r2SCAN gives KYGeS4 in P2_1 (remark: signs depend on the cell's orientation) a second harmonic generation (SHG) coefficient d22 of 9.66 pm/V, a second harmonic generation (SHG) coefficient d23 of -2.53 pm/V, a second harmonic generation (SHG) coefficient d16 of -2.06 pm/V and a second harmonic generation (SHG) coefficient d14 of 0.40 pm/V.
HSE06 gives CsCeCdSe3 in Cmcm a theoretical band gap of 3.11 eV. Experimentally, it has a band gap of 2.4 eV (orthorhombic).